DFT results

* KCo2P2 [I4/mmm, no. 139]: r2SCAN meta-GGA magnetization M 0.0 Bohr magnetons per atom